Computed values

r²SCAN gives LiPa9 (space group C2/m) a total spin moment of 0.00 μB/formula unit. r²SCAN+U predicts that AlCr3RhO12 (space group R-3) has a total spin moment of 0.00 μB/formula unit. r²SCAN+rVV10 gives Cl6Li2Ru3Zr6 (space group R-3, no. 148) a total spin moment of 0.00 μB/formula unit. r²SCAN predicts that Ga2MoN4 (space group R-3, no. 148) has a total spin moment of 0.00 μB/formula unit. rev-vdW-DF2 gives As2Br2Mg (space group R-3m, no. 166) a total spin moment of 0.00 μB/formula unit. r²SCAN+U gives Hg2Mo2O7 (space group P2/c, no. 13) a total spin moment of 0.00 μB/formula unit. r²SCAN gives LuPrSn6 (space group P4/mmm) (remark: another spin order may be lower) a total spin moment of 2.58 μB/formula unit. r²SCAN+rVV10 gives FeSn2 (space group I4/mcm) (remark: other calculations of this phase find no net moment) a total spin moment of 1.93 μB/formula unit. r²SCAN gives Ca2CoMn2Si3 (space group P4/nmm, no. 129) a total spin moment of 0.35 μB/formula unit. rev-vdW-DF2 gives CdCoO2 (space group P4/mmm, no. 123) (remark: another spin order may be lower) a total spin moment of 1.68 μB/formula unit. r²SCAN predicts that MoFeB (space group Pmma) has a total spin moment of 0.00 μB/formula unit. r²SCAN predicts that TiV2Co9 (space group P4/mmm) has a total spin moment of 6.51 μB/formula unit.